Computed values

We ran GFN1-xTB (tight binding) on AlInP2 (Pmc2_1) and found that its unit cell volume (8 atoms) is 189.9 Å³ and its volume per atom is 23.73 Å³. We ran rSCAN on zinc-blende tungsten mononitride and found that its unit cell volume is 99.38 Å³, its number of atoms in the cell is 8 and its volume per atom is 12.42 Å³. When RbLiP2O6 (Fdd2) is calculated with r²SCAN, the unit cell volume is 4611 Å³ and the number of atoms in the cell is 320. When Mg2S8Tm5 (Immm) is calculated with r²SCAN, the unit cell volume is 617.4 Å³, the number of formula units Z is 2 and the volume per atom is 20.58 Å³. We ran r²SCAN on CaTiF6 (calcium fluorotitanate) (Fm-3m) and found that its unit cell volume is 559.7 Å³, its number of atoms in the cell is 32 and its volume per atom is 17.49 Å³. We ran PET-OMAD-S (machine-learned potential) on RbInS2 (I-4m2) and found that its unit cell volume is 214.9 Å³ and its number of formula units Z is 2. We ran r2SCAN+rVV10 on Sr4ThCO4 (I4/mmm) and found that its unit cell volume is 350.2 Å³ and its number of formula units Z is 2. We ran PBE on AgBr6Cs2Tl (Fm-3m) and found that its unit cell volume is 1446 Å³ and its number of formula units Z is 4. We ran HSE06 on BeCN2Si2 (Cm) and found that its unit cell volume (72 atoms) is 643.0 Å³ and its volume per atom is 8.930 Å³. We ran r²SCAN on InO6RhV (P-1) and found that its unit cell volume is 234.4 Å³, its number of atoms in the cell is 18 and its volume per atom is 13.02 Å³. We ran TPSS on K2PtH6 (potassium hexahydridoplatinate(IV)) (Fm-3m) and found that its unit cell volume is 555.5 Å³, its number of atoms in the cell is 36 and its volume per atom is 15.43 Å³. When Co2CuLa (R3m) is calculated with r²SCAN, the unit cell volume (hexagonal axes, Z = 3) is 216.7 Å³. We ran PET-OMAD-S (machine-learned potential) on LiBiSe3 (R-3c) and found that its unit cell volume (hexagonal axes) is 719.8 Å³ and its number of formula units Z is 6. When AlHf2MgNi4 (P-3m1) is calculated with r²SCAN, the unit cell volume is 116.2 Å³, the number of formula units Z is 1 and the volume per atom is 14.52 Å³. When In3S6Sc (R3) is calculated with SevenNet-l3i5 (machine-learned potential), the unit cell volume (hexagonal axes) is 675.7 Å³ and the number of atoms in the cell is 30. When CdCs2O4Zr (I-4) is calculated with r2SCAN+D3(BJ), the unit cell volume (Z = 2) is 342.9 Å³.